* As2Se3 in No. 164, n-type carriers: HSE06 + spin-orbit coupling Seebeck coefficient at 900 K (doping 1e+18 per cm³) -426 μV/K, Seebeck coefficient at 900 K (doping 1e+19 per cm³) -399 μV/K, Seebeck coefficient at 900 K (doping 1e+20 per cm³) -224 μV/K, Seebeck coefficient at 900 K (doping 1e+21 per cm³) -115 μV/K
* Rb2CuVS4 in Fddd, electrons: r2SCAN + spin-orbit coupling (remark: The undoped crystal's own electrons and holes change the coefficient by 10 μV/K or more up to 10¹⁸ per cm³ at 900 K, and the second set's often at heavier doping and lower temperature too. Those values hang on the gap, and on giving electrons and holes the same relaxation time. r2SCAN usually makes a gap too narrow) Seebeck coefficient at 900 K (doping 1e+18 per cm³) -731 μV/K, Seebeck coefficient at 900 K (doping 1e+19 per cm³) -593 μV/K, Seebeck coefficient at 900 K (doping 1e+20 per cm³) -395 μV/K, Seebeck coefficient at 900 K (doping 1e+21 per cm³) -198 μV/K
* fergusonite YNbO4 in C2/c, holes: HSE06 + spin-orbit coupling Seebeck coefficient at 900 K (doping 1e+18 per cm³) 799 μV/K, Seebeck coefficient at 900 K (doping 1e+19 per cm³) 601 μV/K, Seebeck coefficient at 900 K (doping 1e+20 per cm³) 404 μV/K, Seebeck coefficient at 900 K (doping 1e+21 per cm³) 218 μV/K
* SnHfCa2O6 in No. 14, hole transport: r2SCAN + spin-orbit coupling Seebeck coefficient at 900 K (doping 1e+18 per cm³) 907 μV/K, Seebeck coefficient at 900 K (doping 1e+19 per cm³) 708 μV/K, Seebeck coefficient at 900 K (doping 1e+20 per cm³) 510 μV/K, Seebeck coefficient at 900 K (doping 1e+21 per cm³) 313 μV/K
* double perovskite InBa2SbO6, n-type carriers: r2SCAN + spin-orbit coupling Seebeck coefficient at 900 K (doping 1e+18 per cm³) -440 μV/K, Seebeck coefficient at 900 K (doping 1e+19 per cm³) -247 μV/K, Seebeck coefficient at 900 K (doping 1e+20 per cm³) -91 μV/K
* AlGaCaSe4 in No. 125, hole transport: r2SCAN + spin-orbit coupling Seebeck coefficient at 900 K (doping 1e+18 per cm³) 728 μV/K, Seebeck coefficient at 900 K (doping 1e+19 per cm³) 530 μV/K, Seebeck coefficient at 900 K (doping 1e+20 per cm³) 333 μV/K, Seebeck coefficient at 900 K (doping 1e+21 per cm³) 147 μV/K
* La2SiO7C in No. 2, n-type carriers: r2SCAN + spin-orbit coupling (remark: The electrons are so heavy that they may hop rather than move in bands, which the calculation assumes) Seebeck coefficient at 900 K (doping 1e+18 per cm³) -844 μV/K, Seebeck coefficient at 900 K (doping 1e+19 per cm³) -646 μV/K, Seebeck coefficient at 900 K (doping 1e+20 per cm³) -447 μV/K, Seebeck coefficient at 900 K (doping 1e+21 per cm³) -249 μV/K
* Mo2AlTlO8 in No. 164, n-type carriers: r2SCAN + spin-orbit coupling Seebeck coefficient at 900 K (doping 1e+18 per cm³) -844 μV/K, Seebeck coefficient at 900 K (doping 1e+19 per cm³) -646 μV/K, Seebeck coefficient at 900 K (doping 1e+20 per cm³) -447 μV/K, Seebeck coefficient at 900 K (doping 1e+21 per cm³) -247 μV/K
* CdHgOSe in No. 29, hole transport: r2SCAN + spin-orbit coupling (remark: The undoped crystal's own electrons and holes change the coefficient by 10 μV/K or more up to 10²⁰ per cm³ at 300 K, up to 10²¹ at 600 K and up to 10²¹ at 900 K, and the second set's often at heavier doping and lower temperature too. Those values, of which some even have their sign reversed, hang on the overlap, and on giving electrons and holes the same relaxation time. r2SCAN can close a real gap. HSE06 gives these bands a gap of 0.16 eV) Seebeck coefficient at 900 K (doping 1e+18 per cm³) -58 μV/K, Seebeck coefficient at 900 K (doping 1e+19 per cm³) -54 μV/K, Seebeck coefficient at 900 K (doping 1e+20 per cm³) 2 μV/K, Seebeck coefficient at 900 K (doping 1e+21 per cm³) 146 μV/K
* AgTiVO5 in C2/c, holes: HSE06 + spin-orbit coupling (remark: The holes are so heavy that they may hop rather than move in bands, which the calculation assumes) Seebeck coefficient at 900 K (doping 1e+18 per cm³) 814 μV/K, Seebeck coefficient at 900 K (doping 1e+19 per cm³) 615 μV/K, Seebeck coefficient at 900 K (doping 1e+20 per cm³) 417 μV/K, Seebeck coefficient at 900 K (doping 1e+21 per cm³) 215 μV/K
* SrCaZnSbAs in Cmc21, holes: r2SCAN + spin-orbit coupling (remark: The undoped crystal's own electrons and holes change the coefficient by 10 μV/K or more up to 10¹⁸ per cm³ at 900 K, and the second set's often at heavier doping and lower temperature too. Those values hang on the gap, and on giving electrons and holes the same relaxation time. r2SCAN usually makes a gap too narrow. HSE06 gives these bands a gap of 0.83 eV) Seebeck coefficient at 900 K (doping 1e+18 per cm³) 260 μV/K, Seebeck coefficient at 900 K (doping 1e+19 per cm³) 334 μV/K, Seebeck coefficient at 900 K (doping 1e+20 per cm³) 173 μV/K
* LiRbS in No. 129, hole transport: r2SCAN + spin-orbit coupling Seebeck coefficient at 900 K (doping 1e+18 per cm³) 820 μV/K, Seebeck coefficient at 900 K (doping 1e+19 per cm³) 622 μV/K, Seebeck coefficient at 900 K (doping 1e+20 per cm³) 425 μV/K, Seebeck coefficient at 900 K (doping 1e+21 per cm³) 237 μV/K
* TmKS2 in No. 166, n-type carriers: r2SCAN + spin-orbit coupling Seebeck coefficient at 900 K (doping 1e+18 per cm³) -683 μV/K, Seebeck coefficient at 900 K (doping 1e+19 per cm³) -485 μV/K, Seebeck coefficient at 900 K (doping 1e+20 per cm³) -290 μV/K, Seebeck coefficient at 900 K (doping 1e+21 per cm³) -120 μV/K
* CdP4 in No. 14, hole transport: r2SCAN + spin-orbit coupling (remark: The undoped crystal's own electrons and holes change the coefficient by 10 μV/K or more up to 10¹⁹ per cm³ at 900 K, and the second set's often at heavier doping and lower temperature too. Those values hang on the gap, and on giving electrons and holes the same relaxation time. r2SCAN usually makes a gap too narrow. HSE06 gives these bands a gap of 1.03 eV) Seebeck coefficient at 900 K (doping 1e+18 per cm³) 261 μV/K, Seebeck coefficient at 900 K (doping 1e+19 per cm³) 390 μV/K, Seebeck coefficient at 900 K (doping 1e+20 per cm³) 239 μV/K, Seebeck coefficient at 900 K (doping 1e+21 per cm³) 97 μV/K
* AlGaZnSe4 in No. 82, n-type carriers: HSE06 + spin-orbit coupling Seebeck coefficient at 900 K (doping 1e+18 per cm³) -439 μV/K, Seebeck coefficient at 900 K (doping 1e+19 per cm³) -250 μV/K, Seebeck coefficient at 900 K (doping 1e+20 per cm³) -122 μV/K
* U2BaO7 in No. 141, n-type carriers: r2SCAN + spin-orbit coupling (remark: The electrons are so heavy that they may hop rather than move in bands, which the calculation assumes) Seebeck coefficient at 900 K (doping 1e+18 per cm³) -840 μV/K, Seebeck coefficient at 900 K (doping 1e+19 per cm³) -642 μV/K, Seebeck coefficient at 900 K (doping 1e+20 per cm³) -443 μV/K, Seebeck coefficient at 900 K (doping 1e+21 per cm³) -243 μV/K
* Ta2Ca2O7 in No. 36, hole transport: r2SCAN + spin-orbit coupling Seebeck coefficient at 900 K (doping 1e+18 per cm³) 812 μV/K, Seebeck coefficient at 900 K (doping 1e+19 per cm³) 614 μV/K, Seebeck coefficient at 900 K (doping 1e+20 per cm³) 416 μV/K, Seebeck coefficient at 900 K (doping 1e+21 per cm³) 223 μV/K
* NbLa2KO6 in No. 12, n-type carriers: HSE06 + spin-orbit coupling Seebeck coefficient at 900 K (doping 1e+18 per cm³) -729 μV/K, Seebeck coefficient at 900 K (doping 1e+19 per cm³) -530 μV/K, Seebeck coefficient at 900 K (doping 1e+20 per cm³) -332 μV/K, Seebeck coefficient at 900 K (doping 1e+21 per cm³) -137 μV/K
* AlTi3C2 in No. 194, n-type carriers: HSE06 + spin-orbit coupling Seebeck coefficient at 900 K (doping 1e+18 per cm³) 12 μV/K, Seebeck coefficient at 900 K (doping 1e+19 per cm³) 12 μV/K, Seebeck coefficient at 900 K (doping 1e+20 per cm³) 11 μV/K, Seebeck coefficient at 900 K (doping 1e+21 per cm³) 7 μV/K
* C3H9Li2NO7S in No. 2, n-type carriers: HSE06 + spin-orbit coupling (remark: The electrons are so heavy that they may hop rather than move in bands, which the calculation assumes) Seebeck coefficient at 900 K (doping 1e+18 per cm³) -752 μV/K, Seebeck coefficient at 900 K (doping 1e+19 per cm³) -554 μV/K, Seebeck coefficient at 900 K (doping 1e+20 per cm³) -355 μV/K, Seebeck coefficient at 900 K (doping 1e+21 per cm³) -150 μV/K
* Zn2Cd2TeSe3 in No. 5, hole transport: r2SCAN + spin-orbit coupling Seebeck coefficient at 900 K (doping 1e+18 per cm³) 656 μV/K, Seebeck coefficient at 900 K (doping 1e+19 per cm³) 460 μV/K, Seebeck coefficient at 900 K (doping 1e+20 per cm³) 270 μV/K, Seebeck coefficient at 900 K (doping 1e+21 per cm³) 117 μV/K
* TaSrF7 in No. 11, hole transport: r2SCAN + spin-orbit coupling (remark: The holes are so heavy that they may hop rather than move in bands, which the calculation assumes) Seebeck coefficient at 900 K (doping 1e+18 per cm³) 858 μV/K, Seebeck coefficient at 900 K (doping 1e+19 per cm³) 660 μV/K, Seebeck coefficient at 900 K (doping 1e+20 per cm³) 462 μV/K, Seebeck coefficient at 900 K (doping 1e+21 per cm³) 265 μV/K
* olivine-type SnCa2S4, n-type carriers: HSE06 + spin-orbit coupling Seebeck coefficient at 900 K (doping 1e+18 per cm³) -690 μV/K, Seebeck coefficient at 900 K (doping 1e+19 per cm³) -492 μV/K, Seebeck coefficient at 900 K (doping 1e+20 per cm³) -294 μV/K, Seebeck coefficient at 900 K (doping 1e+21 per cm³) -105 μV/K
* HgCdS2 in R3m, electrons: r2SCAN + spin-orbit coupling (remark: The undoped crystal's own electrons and holes change the coefficient by 10 μV/K or more up to 10¹⁸ per cm³ at 900 K, and the second set's often at heavier doping and lower temperature too. Those values hang on the gap, and on giving electrons and holes the same relaxation time. r2SCAN usually makes a gap too narrow. HSE06 gives these bands a gap of 1.11 eV) Seebeck coefficient at 900 K (doping 1e+18 per cm³) -229 μV/K, Seebeck coefficient at 900 K (doping 1e+19 per cm³) -157 μV/K
* CdCN3H6I3 in No. 9, n-type carriers: HSE06 + spin-orbit coupling Seebeck coefficient at 900 K (doping 1e+18 per cm³) -542 μV/K, Seebeck coefficient at 900 K (doping 1e+19 per cm³) -347 μV/K, Seebeck coefficient at 900 K (doping 1e+20 per cm³) -174 μV/K, Seebeck coefficient at 900 K (doping 1e+21 per cm³) -77 μV/K
* CdAg2SiTeS3 in No. 8, n-type carriers: HSE06 + spin-orbit coupling Seebeck coefficient at 900 K (doping 1e+18 per cm³) -436 μV/K, Seebeck coefficient at 900 K (doping 1e+19 per cm³) -244 μV/K, Seebeck coefficient at 900 K (doping 1e+20 per cm³) -94 μV/K
* M-TaYO4, hole transport: r2SCAN + spin-orbit coupling Seebeck coefficient at 900 K (doping 1e+18 per cm³) 800 μV/K, Seebeck coefficient at 900 K (doping 1e+19 per cm³) 602 μV/K, Seebeck coefficient at 900 K (doping 1e+20 per cm³) 404 μV/K, Seebeck coefficient at 900 K (doping 1e+21 per cm³) 216 μV/K
* Sr2LiSi3 in No. 70, n-type carriers: r2SCAN + spin-orbit coupling (remark: The undoped crystal's own electrons and holes change the coefficient by 10 μV/K or more up to 10²⁰ per cm³ at 300 K, up to 10²⁰ at 600 K and up to 10²¹ at 900 K, and the second set's often at heavier doping and lower temperature too. Those values, of which some even have their sign reversed, hang on the gap, and on giving electrons and holes the same relaxation time. r2SCAN usually makes a gap too narrow. HSE06 gives these bands no gap) Seebeck coefficient at 900 K (doping 1e+18 per cm³) -46 μV/K, Seebeck coefficient at 900 K (doping 1e+19 per cm³) -49 μV/K, Seebeck coefficient at 900 K (doping 1e+20 per cm³) -71 μV/K, Seebeck coefficient at 900 K (doping 1e+21 per cm³) -131 μV/K
* ZnCa2Si2O7 in No. 113, hole transport: r2SCAN + spin-orbit coupling Seebeck coefficient at 900 K (doping 1e+18 per cm³) 791 μV/K, Seebeck coefficient at 900 K (doping 1e+19 per cm³) 592 μV/K, Seebeck coefficient at 900 K (doping 1e+20 per cm³) 394 μV/K, Seebeck coefficient at 900 K (doping 1e+21 per cm³) 200 μV/K
* CdSnSbP in Cc, electrons: HSE06 + spin-orbit coupling Seebeck coefficient at 900 K (doping 1e+18 per cm³) -277 μV/K, Seebeck coefficient at 900 K (doping 1e+19 per cm³) -145 μV/K
* AgCdGaTe3 in Cm, holes: HSE06 + spin-orbit coupling Seebeck coefficient at 900 K (doping 1e+18 per cm³) 264 μV/K, Seebeck coefficient at 900 K (doping 1e+19 per cm³) 392 μV/K, Seebeck coefficient at 900 K (doping 1e+20 per cm³) 215 μV/K, Seebeck coefficient at 900 K (doping 1e+21 per cm³) 73 μV/K
* Sr2Ca2Bi2Se in I4/mmm, holes: HSE06 + spin-orbit coupling Seebeck coefficient at 900 K (doping 1e+19 per cm³) 329 μV/K, Seebeck coefficient at 900 K (doping 1e+20 per cm³) 169 μV/K